According to DFT-HSE06, Mg3 Mo1 O6 in R-3 has a unit cell volume (hexagonal axes) of 646.8 Å³, a number of atoms in the cell of 60 and a volume per atom of 10.78 Å³.
At the N12 level, Mg1 O3 Zn2 in Immm shows a cell volume V of 113.4 Å³ and a number of formula units Z of 2.